DFT (r2SCAN) gives Zn₃Mn₉O₁₆ (space group C2, no. 5) (remark: another spin order may be lower) a magnetic moment per formula unit of 5.01 μB. r²SCAN+D3 predicts that Sb₃O₆TeCl (space group Cm, no. 8) has a magnetic moment per formula unit of 0.00 μB.